Computed values

| formula | space group | theory | remark | total spin moment [μB per formula unit] |
|---|---|---|---|---|
| monoclinic TcBi2O5 | C2/c, no. 15 | HSE | - | 0.00 |
| cubic SnU3N | Pm-3m, no. 221 | r²SCAN | - | 9.93 |
| tetragonal AlRe5WV3 | I4/mmm, no. 139 | DFT-LDA | - | 0.00 |
| tetragonal ZnNa2SiTe4 | I-42m, no. 121 | r²SCAN+rVV10 | - | 0.00 |
| tetragonal TaTi2HfN4 | P4/mmm, no. 123 | r²SCAN | - | 0.00 |
| SrPbHf2O6 | R3 | r²SCAN | - | 0.00 |
| monoclinic Ag5Cr | C2/m, no. 12 | optB88-vdW | - | 0.00 |
| tetragonal Cd16Hg8Mg7CaSe32 | P-42m, no. 111 | HSEsol | - | 0.00 |
| Cl8O7 | P1 | r²SCAN+D4 | - | 0.00 |
| hexagonal Ag3Cu2Ac | P6/mmm, no. 191 | r²SCAN | - | 0.00 |
| orthorhombic GaPd | Pnma, no. 62 | r²SCAN | - | 0.00 |
| rhombohedral Eu2SbI | R-3m, no. 166 | r²SCAN+rVV10 | the magnetic order is undecided | 0.00 |
| YPd5Sn | P4/mmm | r²SCAN+rVV10 | - | 0.00 |
| trigonal InCoNi | P3m1, no. 156 | GGA-PBEsol | another spin order may be lower | 1.53 |
| hexagonal TaTiTe4 | P63/mmc, no. 194 | r²SCAN+rVV10 | - | 0.71 |
| cubic VSrO3 | Pm-3m, no. 221 | r²SCAN+rVV10 | - | 1.00 |